DFT results

- P63mc CdSe(11-20) on I41/a SrMoO4(112): r²SCAN+rVV10 work per unit area to separate the interface into two free surfaces 0.53 J/m², smallest cross-interface atomic separation 2.28 Å, interfacial dipole energy 0.26 eV
- TiC(100)/Rh(111), lattice match 2: r²SCAN+rVV10 work per unit area to separate the interface into two free surfaces 3.62 J/m², smallest cross-interface atomic separation 2.06 Å, Φ(TiC) − Φ(Rh) -0.661 eV
- P-4m2 AlInAs2(100) [zincblende (110)] on P42/mnm FeGa3(001): r²SCAN+rVV10 work per unit area to separate the interface into two free surfaces 1.62 J/m², smallest cross-interface atomic separation 2.42 Å, interfacial dipole energy 0.43 eV
- A15 W(110)/InGaSb₂(112) [zincblende (110)]: r²SCAN+rVV10 (remark: this method failed a lab check: work of separation) work per unit area to separate the interface into two free surfaces 2.59 J/m²
- HoMg(111)/Ir(111): r²SCAN+rVV10 work per unit area to separate the interface into two free surfaces 4.43 J/m², smallest cross-interface atomic separation 2.69 Å, Φ(HoMg) − Φ(Ir) -2.75 eV
- hexagonal GaN(11-20)/Cu₂ZnSnS₄(100): r²SCAN+rVV10 work per unit area to separate the interface into two free surfaces 1.03 J/m², smallest cross-interface atomic separation 1.69 Å, interfacial dipole energy -0.450 eV
- MgO(100)/MgBe₂N₂(10-11): r²SCAN+rVV10 work per unit area to separate the interface into two free surfaces 1.35 J/m², smallest cross-interface atomic separation 1.75 Å, interfacial dipole energy -0.941 eV
- P-3m1 ZrS2(0001) on Fm-3m Mg2Ge(110): r²SCAN+rVV10 work per unit area to separate the interface into two free surfaces 0.613 J/m², smallest cross-interface atomic separation 2.46 Å, interfacial dipole energy 1.63 eV
- I41/amd TiO2(112) on Cmce Bi2TeO6(010): r²SCAN+rVV10 work per unit area to separate the interface into two free surfaces 1.42 J/m², smallest cross-interface atomic separation 1.97 Å, interfacial dipole energy 0.288 eV
- I-42d MgGeAs2(101) on I-42d AgInS2(101), fit 2: r²SCAN+rVV10 reversible work per unit area to separate the interface into two free surfaces 0.98 J/m², min. cross-interface atomic distance 2.24 Å, dipole at the interface -0.98 eV
- Os(0001)/HfC(001) (rock salt type) interface: r²SCAN+rVV10 reversible work per unit area to separate the interface into two free surfaces 3.40 J/m², effective work of adhesion min(W_sep, 2γ_metal) 3.40 J/m², wetting angle θ 93.8 degrees, interlayer distance at the interface 2.23 Å
- Fm-3m Ni(100) on R-3m B6O(01-12): r²SCAN+rVV10 (remark: this method failed a lab check: work of separation) work per unit area to separate the interface into two free surfaces 3.54 J/m²
- Cu₃Au(100)/InGaN₂(010) [wurtzite (10-10)]: r²SCAN+rVV10 (remark: this method failed a lab check: work of separation) work per unit area to separate the interface into two free surfaces 2.37 J/m²
- P21/m HfS3(001) on P63/mmc Mg3BN3(10-10): r²SCAN+rVV10 work per unit area to separate the interface into two free surfaces 0.43 J/m², smallest cross-interface atomic separation 2.62 Å, interfacial dipole energy 0.74 eV
- YInO₃(10-10)/BeTe(100), lattice match 2: r²SCAN+rVV10 work per unit area to separate the interface into two free surfaces 1.50 J/m², smallest cross-interface atomic separation 1.48 Å, interfacial dipole energy -2.08 eV
- I-42d ZnSiAs2(100) on Pnma CaZrO3(010): r²SCAN+rVV10 work per unit area to separate the interface into two free surfaces 0.69 J/m², smallest cross-interface atomic separation 1.90 Å, interfacial dipole energy 2.76 eV